First-principles data

compound	symmetry	case	functional	remark	defect formation energy with EF halfway between the VBM and CBM [eV]
beta-Zn2P2O7	C2/m	Li on Zn's site, in the growth that favours it most	r2SCAN with HSE06 band edges	further charges may be stable	-0.27
orthorhombic VZn2N3	Cmc21	point defect H(i), optimal growth conditions for forming the defect	r2SCAN with HSE06 band edges	-	0.69
BaCu2GeSe4	P3121	Al on Ge's site, in the growth that favours it most	r2SCAN+rVV10 with HSE06 band edges	-	-0.07
Ca5ZnO6	C2/m	Ca on Zn's site, in the growth that favours it most	r2SCAN with HSE06 band edges	further charges may be stable; Its formation energy is below zero at every Fermi level, so either the crystal takes up this defect in bulk, or a competing phase that would limit it isn't listed	-0.54
kyanite (Al2SiO5)	-	point defect Al(i), optimal growth conditions for forming the defect	r2SCAN with HSE06 band edges	further charges may be stable	3.74
zinc-blende InAs	F-43m	interstitial H, in the growth that favours it most	r2SCAN+rVV10 with HSE06 band edges	-	1.42
brannerite-type ZnV2O6	C2/m	Li on Zn's site, in the growth that favours it most	r2SCAN with HSE06 band edges	-	0.65
monoclinic La2SiO5	C2/c	point defect Cl(O), 8f site at (0.02, 0.09, 0.89), most favorable growth conditions for the defect	r2SCAN with HSE06 band edges	further charges may be stable	0.06